First-principles data

## copper aluminum ditelluride (No. 115)
r2SCAN results
volume of the unit cell (4 atoms): 109.5 Å³

## Na₅Co₃Mn₂O₁₀ (No. 12)
r2SCAN+U results
cell volume (40 atoms): 410.0 Å³

## Sr₂HfZrO₆ (No. 123)
PET-MAD-S 1.6 (machine-learned potential) results
volume of the conventional unit cell: 140.9 Å³
number of atoms in the cell: 10

## Nd₃Co₁₁B₄ (No. 191)
r2SCAN results
unit-cell volume: 220.3 Å³
number of atoms in the cell: 18

## CrB-type YSi (Cmcm)
MACE-MPA-0 (a learned potential that was trained on PBE), at its own relaxed structure and not DFT's results
unit cell volume: 173.8 Å³
number of atoms in the cell: 8
volume per atom: 21.72 Å³

## Ra₂AmB₆O₁₂ (No. 148)
r2SCAN results
cell volume V (hexagonal axes): 868.8 Å³
number of atoms in the cell: 63

## MgNi₂Al (No. 194)
SCAN results
unit-cell volume: 107.8 Å³
number of formula units Z: 2

## Mg₇Se₆Te (No. 160)
PBEsol results
unit-cell volume (hexagonal axes): 1138 Å³
number of atoms in the cell: 42
volume per atom: 27.10 Å³

## TiAuAl (No. 187)
EAM (force field) results
remark: doubtful: it relaxed to a cell whose proportions differ from the given one's by over 8%
volume of the conventional unit cell (Z = 1): 53.96 Å³

## W3Mo3Al2 (Pmm2)
HSEsol results
cell volume (8 atoms): 118.7 Å³

## Ac₂Ir₂I (No. 194)
r2SCAN+rVV10 results
cell volume: 307.9 Å³
number of formula units Z: 2

## KSrCu2Cl6 (P-1)
r2SCAN+rVV10 results
volume of the conventional unit cell: 289.8 Å³
number of atoms in the cell: 10

## Ca3Ga2N4 (I41/acd)
HSE06 results
volume of the unit cell: 1986 Å³
number of atoms in the cell: 144

## CaZnGa (Pnma)
r2SCAN results
unit cell volume (12 atoms): 248.2 Å³
volume per atom: 20.68 Å³

## LaPt₂ZnSi (No. 129)
r2SCAN results
unit cell volume (10 atoms): 188.3 Å³

## niobium nitride (No. 186)
MACE-MPA-0 (machine-learned potential) results
volume of the conventional unit cell: 51.84 Å³
number of atoms in the cell: 4

## GeO2 (Ama2)
SOGGA results
cell volume V: 389.9 Å³
number of formula units Z: 8
volume per atom: 16.24 Å³

## Pd₃Nb₂O₈ (No. 2)
PBEsol results
cell volume V: 172.9 Å³
number of atoms in the cell: 13

## Y₄SnSbSeS (No. 10)
LDA results
conventional cell volume (8 atoms): 197.3 Å³

## WMoO6 (Imma)
PBEsol results
unit cell volume: 446.2 Å³
number of formula units Z: 4

## Pt₂SeSTe₂ (No. 156)
PBE+D3(BJ) results
volume of the conventional unit cell: 125.8 Å³
number of atoms in the cell: 6

## SrBaNI (No. 187)
PBEsol+D3(BJ) results
unit-cell volume (Z = 2): 218.4 Å³

## Y₅Si₂O₁₂ (No. 12)
HSE06 results
conventional cell volume: 459.2 Å³
number of atoms in the cell: 38

## LaLuTe3 (Fddd)
r2SCAN+rVV10 results
conventional cell volume (80 atoms): 2882 Å³

## ScPb₂TaO₆ (No. 38)
LAK results
volume of the unit cell: 285.5 Å³
number of atoms in the cell: 20

## Pd₅AgAs (No. 123)
r2SCAN results
cell volume V: 111.5 Å³
number of formula units Z: 1
volume per atom: 15.93 Å³

## AuPSe (No. 148)
r2SCAN results
cell volume V (hexagonal axes): 1693 Å³
number of formula units Z: 18

## Al₂InGa₃N₃As₃ (No. 157)
PBEsol results
conventional cell volume: 203.3 Å³
number of atoms in the cell: 12
volume per atom: 16.94 Å³

## SnSiO₄ (No. 31)
PET-MAD-S 1.6 (machine-learned potential) results
unit cell volume: 118.6 Å³
number of formula units Z: 2

## LiAg2Sc3O6 (C2/m)
r2SCAN results
unit-cell volume (24 atoms): 323.4 Å³

## antiperovskite Ca₃SnO (No. 221)
r2SCAN results
conventional cell volume: 111.8 Å³
number of atoms in the cell: 5

## SrCa₄Au₂ (No. 11)
r2SCAN results
unit-cell volume: 457.7 Å³
number of atoms in the cell: 14
volume per atom: 32.69 Å³